Q: What does r²SCAN+rVV10 give for the RbTbSe$_2$(0001) (R$\bar{3}$m)/molybdenum diselenide (0001) (P6$_3$/mmc) interface?
A: The ideal work of separation is 0.230 J/m2, the minimum atom–atom distance between film and substrate is 3.46 Å and the interface dipole is -2.08 eV.

Q: What does r²SCAN+rVV10 give for the magnesium chloride (0001) (P$\bar{3}$m1)/zirconia(111) (Fm$\bar{3}$m) interface?
A: The ideal work of separation is 0.338 J/m2, the minimum atom–atom distance between film and substrate is 3.34 Å and the interface dipole is -0.524 eV.

Task: estimate the r²SCAN+rVV10 result for the scandium arsenide (100) (Fm$\bar{3}$m)/molybdenum monocarbide (10$\bar{1}$0) (P$\bar{6}$m2) interface.
Answer: ideal work of separation 1.97 J/m2, minimum atom–atom distance between film and substrate 2.01 Å and Φ(ScAs) − Φ(MoC) -1.04 eV

Task: estimate the r²SCAN+rVV10 result for I4/m Hf5Te4(110) on Fm-3m MgSe(100) (remark: this method failed a lab check: work of separation).
Answer: ideal work of separation 0.64 J/m2

Task: estimate the r²SCAN+rVV10 result for P-6m2 WC(11-20) on I4/mmm In(101).
Answer: ideal work of separation 2.50 J/m2, minimum atom–atom distance between film and substrate 2.31 Å and Φ(WC) − Φ(In) 0.80 eV

Q: What does r²SCAN+rVV10 give for the SrTl(100) (Pm$\bar{3}$m)/barium antimonate (10$\bar{1}$1) (P$\bar{3}$1m) interface (remark: this method failed a lab check: work of separation)?
A: The ideal work of separation is 2.28 J/m2.

Task: estimate the r²SCAN+rVV10 result for the PrMg$_2$(100) (Fd$\bar{3}$m)/SrPd$_2$(100) (Fd$\bar{3}$m) interface.
Answer: ideal work of separation 2.49 J/m2, minimum atom–atom distance between film and substrate 2.57 Å and Φ(PrMg$_2$) − Φ(SrPd$_2$) -0.83 eV

Task: estimate the r²SCAN+rVV10 result for the titanium nitride (100) (Fm$\bar{3}$m)/MnGa(001) (P4/mmm) interface.
Answer: ideal work of separation 2.08 J/m2 and minimum atom–atom distance between film and substrate 1.97 Å

Q: What does r²SCAN+rVV10 give for silver(001) deposited on vanadium pentoxide (001) (shcherbinaite type) (remark: this method failed a lab check: a work of adhesion's change between two substrates)?
A: The ideal work of separation is 0.82 J/m2, the work of adhesion (capped at twice the metal surface energy) is 0.82 J/m2 and the contact angle is 112 °.

Q: What does r²SCAN+rVV10 give for P6422 TaSi2(0001) on I4/mcm CoSn2(100)?
A: The ideal work of separation is 1.89 J/m2, the minimum atom–atom distance between film and substrate is 2.66 Å and the Φ(TaSi$_2$) − Φ(CoSn$_2$) is -0.191 eV.

Q: What does r²SCAN+rVV10 give for the erbium(0001) (P6$_3$/mmc)/Pd$_3$Sn(111) (Pm$\bar{3}$m) interface?
A: The ideal work of separation is 3.39 J/m2, the minimum atom–atom distance between film and substrate is 2.61 Å and the Φ(Er) − Φ(Pd$_3$Sn) is -1.48 eV.

Q: What does r²SCAN+rVV10 give for the Ti$_2$AlC(0001) (P6$_3$/mmc)/molybdenum dioxide (101) (P4$_2$/mnm) interface?
A: The ideal work of separation is 4.14 J/m2 and the minimum atom–atom distance between film and substrate is 1.93 Å.